DFT results

formula & symmetry & case & method & remark & result \\
\hline
hexagonal molybdenum phosphide & - & at a pressure of 16 GPa & PBEsol & - & density of states within about 0.2 eV of the Fermi level 0.339 states/eV per atom; mean Fermi velocity 6.965 10⁵ m/s; Drude plasma energy (mean over directions) 5.910 eV; Drude plasma energy (in the basal plane) 5.585 eV; Drude plasma energy (along c) 6.511 eV; resistivity times mean free path, ρλ (mean over directions) 10.61 10⁻¹⁶ Ω m² \\
Cu$_{2}$Ru & I4/mmm & constrained to the RuAl$_{2}$ lattice & PBE & - & density of states within about 0.2 eV of the Fermi level 1.119 states/eV per atom; mean Fermi velocity 2.919 10⁵ m/s; spin polarisation near the Fermi level -36.37 %; largest spin moment on one atom 1.115 μB \\
D019 Ti3In & P63/mmc & - & LDA (VWN) & doubtful & density of states within about 0.2 eV of the Fermi level 0.919 states/eV per atom \\
fcc palladium & - & at a pressure of 2 GPa & PBE & - & density of states within about 0.2 eV of the Fermi level 2.077 states/eV per atom; mean Fermi velocity 2.975 10⁵ m/s \\
Cu$_{2}$LiP$_{2}$ & I4/mmm & - & PBE & - & density of states within about 0.2 eV of the Fermi level 0.203 states/eV per atom \\
Al$_{3}$Ni$_{2}$Pt(010) & Cmmm & 6.2 Å thick film & PBEsol & - & density of states within about 0.2 eV of the Fermi level 0.428 states/eV per atom \\
PdLi$_{2}$H$_{2}$ & I4/mmm & - & PBE & - & density of states within about 0.2 eV of the Fermi level 0.085 states/eV per atom; Drude plasma energy (mean over directions) 3.161 eV; Drude plasma energy (in the basal plane) 3.810 eV; Drude plasma energy (along c) 0.970 eV; resistivity times mean free path, ρλ (mean over directions) 37.66 10⁻¹⁶ Ω m²; resistivity times mean free path, ρλ (in the basal plane) 25.93 10⁻¹⁶ Ω m² \\
Ga$_{3}$Pt$_{2}$ & P$\bar{3}$m1 & (0001) in-plane biaxial strain of +1.5% & PBE & - & density of states within about 0.2 eV of the Fermi level 0.226 states/eV per atom \\
fcc Ca & Fm-3m & - & PBEsol & - & density of states within about 0.2 eV of the Fermi level 1.286 states/eV per atom; mean Fermi velocity 3.621 10⁵ m/s; Drude plasma energy (mean over directions) 4.105 eV; resistivity times mean free path, ρλ (mean over directions) 11.82 10⁻¹⁶ Ω m² \\
zirconium ditelluride & - & 2D slab, uniaxial Δa/a$_{0}$ = +0.5%, with a the shortest lattice vector & PBE & - & density of states within about 0.2 eV of the Fermi level 0.327 states/eV per atom \\
GeSi3C3Sn & R3m & -0.5% uniaxial strain along [1-100] & optB88-vdW & - & density of states within about 0.2 eV of the Fermi level 0.131 states/eV per atom \\
IrMn$_{3}$ & - & (0001) slab, thickness of about 8 Å, with substitution of the outermost Mn by Al & PBE & - & density of states within about 0.2 eV of the Fermi level 0.989 states/eV per atom \\